formula, symmetry, method, perceptual lightness L*, a* (CIELAB colour), colour coordinate b*, C* value in CIELAB color space
PdGa, P213, r2SCAN meta-GGA, 82, -6, 7, 9
Sr2PdGa2, C2/m, r2SCAN meta-GGA, 82, 1, 8, 8
Sr4IrGa3, Pmm2, r2SCAN meta-GGA, 74, -3, 1, 3
HfZr2Ga9, P4/mmm, r2SCAN meta-GGA, 80, 5, -3, 6